In<sub>2</sub>AlPAs<sub>2</sub> (Cm, No. 8) was studied in LDA, where its cell volume equals 294.8 Å³, its number of atoms in the cell equals 12 and its volume per atom equals 24.56 Å³.
Within MACE-MPA-0 (machine-learned potential), Ce2Si7 (Cmmm) is found to have a cell volume of 315.8 Å³, a number of atoms in the cell of 18 and a volume per atom of 17.55 Å³.
BaSr<sub>2</sub>CaTe<sub>4</sub> (Cmmm, No. 65) was studied in PET-OMat-S (machine-learned potential), where its cell volume equals 611.3 Å³ and its number of atoms in the cell equals 16.
Ta<sub>2</sub>CoRu<sub>5</sub> (I4/mmm, No. 139) was studied in OFR2, where its cell volume equals 223.7 Å³ and its number of formula units Z equals 2.
Within MACE-MPA-0 (machine-learned potential), Y2MnNi4Sb3 (P-4m2) is found to have a cell volume of 184.4 Å³, a number of atoms in the cell of 10 and a volume per atom of 18.44 Å³.
PbZrO3 (P4mm) was studied in PBE, where its cell volume (5 atoms) equals 74.86 Å³ and its volume per atom equals 14.97 Å³.
Cu3BS3 (R-3) was studied in HSE06, where its cell volume (hexagonal axes) equals 795.1 Å³ and its number of atoms in the cell equals 42.
CdCl<sub>2</sub> (Pnnm, No. 58) was studied in PBE, where its cell volume (6 atoms) equals 156.6 Å³.
TaNiAl (Imma, No. 74) was studied in r²SCAN, where its cell volume (Z = 4) equals 166.0 Å³.
Within r2SCAN+D3(BJ), CaZrIr<sub>2</sub>Al (I-4m2, No. 119) is found to have a cell volume of 199.2 Å³ and a number of atoms in the cell of 10.
Rb2HfS3 (C2/m) was studied in r²SCAN, where its cell volume equals 655.4 Å³ and its number of formula units Z equals 4.
Within PET-OMat-S (machine-learned potential), TiNbVN<sub>3</sub> (P3m1, No. 156) is found to have a cell volume (Z = 1) of 59.18 Å³.
Within PBEsol, willemite-II Si<sub>3</sub>N<sub>4</sub> is found to have a cell volume (28 atoms) of 268.5 Å³.
monoclinic HfSbPS6 (P2_1, monoclinic) was studied in r2SCAN+rVV10, where its cell volume equals 1427 Å³, its number of formula units Z equals 6 and its volume per atom equals 26.43 Å³.
Within r²SCAN, rock-salt SnS (Fm-3m, No. 225) is found to have a cell volume of 196.2 Å³ and a number of atoms in the cell of 8.
Within r²SCAN, ZrSnTe (P4/nmm) is found to have a cell volume of 147.3 Å³, a number of formula units Z of 2 and a volume per atom of 24.55 Å³.
BaYAgSe<sub>3</sub> (Cmcm, No. 63) was studied in PBEsol, where its cell volume (Z = 4) equals 623.9 Å³.
Ta<sub>2</sub>Cu (Fmmm, No. 69) was studied in MACE-MPA-0 (machine-learned potential), where its cell volume (12 atoms) equals 196.4 Å³.
La<sub>5</sub>RuSe<sub>4</sub> (I4/m, No. 87) was studied in r²SCAN, where its cell volume equals 575.1 Å³ and its number of formula units Z equals 2.
Within r2SCAN+U, Na<sub>2</sub>Ni<sub>2</sub>TiO<sub>5</sub> (Cm, No. 8) is found to have a cell volume of 203.0 Å³ and a number of atoms in the cell of 20.
HfAlC<sub>2</sub> (R-3m, No. 166) was studied in PBE, where its cell volume (hexagonal axes) equals 135.9 Å³ and its number of atoms in the cell equals 12.
RhPt<sub>2</sub>Cu<sub>4</sub>Ni (I4/mmm, No. 139) was studied in PBEsol, where its cell volume (Z = 2) equals 200.8 Å³ and its volume per atom equals 12.55 Å³.
Within PET-OMat-S+D3(BJ) (machine-learned potential), AlB<sub>3</sub>N<sub>4</sub> (P-6m2, No. 187) is found to have a cell volume of 89.72 Å³ and a number of formula units Z of 1.
Within PET-OMAD-S (machine-learned potential), TiHf<sub>3</sub>B<sub>4</sub> (Pmm2, No. 25) is found to have a cell volume of 97.33 Å³ and a number of formula units Z of 1.